## ordered CuZn₀.₅Cd₀.₅GaS₃ (P1), -2.4% (001) biaxial strain
HSE06 results
lattice parameter a: 6.504 angstrom
lattice parameter b: 6.504 angstrom
lattice parameter c: 6.766 angstrom
volumetric mass density: 4.516 g cm⁻³
avg. NN distance rNN: 2.285 angstrom
shortest Cd–neighbor distance in the first coordination shell: 2.459 angstrom